First-principles data

Formula & Space group & Theory & Cell volume (32 atoms) [Å³] \\
\hline
LiCd$_2$GaSe$_2$S$_2$ & Fmm2 & DFT (PBEsol) & 765.8 \\